Simulation summary

Calculations on Na2CeThTe4 (P2/m) with r2SCAN+rVV10 yield an absolute value of the spin moment μS at the Ce site (SOC included) of 1.15 μB, an absolute value of the spin moment μS at the Th site (SOC included) of 0.16 μB and a total ms (with SOC) of 1.69 μB per formula unit. With r²SCAN, we obtain for CaPa2MoO8 (Cmmm) an absolute value of the spin moment μS at the Mo site (SOC included) of 1.05 μB and a total ms (with SOC) of 1.99 μB per formula unit. Calculations on Co3AuN (Pm-3m) with r²SCAN yield an absolute value of the spin moment μS at the Co site (SOC included) of 1.63 μB and a total ms (with SOC) of 5.12 μB per formula unit. With r²SCAN, we obtain for Pt4Ag (I4/mmm) an absolute value of the spin moment μS at the Pt site (SOC included) of 0.00 μB and a total ms (with SOC) of 0.00 μB per formula unit. Calculations on MnTh2N3 (Immm) with r²SCAN yield an absolute value of the spin moment μS at the Mn site (SOC included) of 2.37 μB. Calculations on CaLa2BiO6 (R3) with r²SCAN yield an absolute value of the spin moment μS at the O site (SOC included) of 0.12 μB. Calculations on K2NpTiO6 (Fm-3m) with r²SCAN yield an absolute value of the spin moment μS at the Np site (SOC included) of 0.94 μB. With r²SCAN, we obtain for Ta6FeRu5 (Immm) an absolute value of the spin moment μS at the Fe site (SOC included) of 2.13 μB. Calculations on CoSn(SO4)2 (P-1) with r2SCAN+U yield an absolute value of the spin moment μS at the Co site (SOC included) of 2.62 μB. With r2SCAN+rVV10, we obtain for Cs2CrPu2Se6 (C2/m) an absolute value of the spin moment μS at the Cr site (SOC included) of 3.01 μB, an absolute value of the spin moment μS at the Pu site (SOC included) of 4.33 μB and a total ms (with SOC) of 11.72 μB per formula unit. With r2SCAN+rVV10, we obtain for Tl3Mg2USe6 (C2/m) an absolute value of the spin moment μS at the U site (SOC included) of 1.26 μB. Calculations on Ni14PtGe (Amm2) with r²SCAN yield an absolute value of the spin moment μS at the Pt site (SOC included) of 0.19 μB and a total ms (with SOC) of 9.82 μB per formula unit. Calculations on Tl3Bi2MnSe6 (C2/m) with r2SCAN+rVV10 yield an absolute value of the spin moment μS at the Mn site (SOC included) of 4.15 μB and a total ms (with SOC) of 4.13 μB per formula unit. With r²SCAN, we obtain for Ti2TaPd3 (Cmmm) an absolute value of the spin moment μS at the Ti site (SOC included) of 0.54 μB. Calculations on Ba2Cu2Te4O11Br2 (P-1) with r2SCAN+U yield an absolute value of the spin moment μS at the Cu site (SOC included) of 0.70 μB. With r²SCAN, we obtain for BaNiIrAs2 (I-4m2) an absolute value of the spin moment μS at the Ni site (SOC included) of 0.53 μB and an absolute value of the spin moment μS at the Ir site (SOC included) of 0.22 μB.